Crystal, Functional, Remark, Result
P6_3/mmc Ti2AlC (0001) on top of I4_1/a BaAu2O4 (110), r²SCAN+rVV10, this method failed a lab check: work of separation, work of separation 7.46 J/m²
Pd(001) on MgCO3(10−14) (calcite structure), r²SCAN+rVV10, this method failed a lab check: a work of adhesion's change between two substrates, work of separation 0.69 J/m²; work of adhesion (at most twice the metal's surface energy) 0.69 J/m²; contact angle 132 degrees
Mg (0001) coating on MgO (001) (rock salt structure), r²SCAN+rVV10, this method failed a lab check: a work of adhesion's change between two substrates, work of separation 0.43 J/m²; work of adhesion (at most twice the metal's surface energy) 0.43 J/m²; contact angle 110 degrees
Fm-3m NaF(100) on P-4m2 HgCdTe2(001) [zincblende (100)], r²SCAN+rVV10, -, work of separation 0.245 J/m²; shortest distance across 2.74 Å; interface dipole -0.397 eV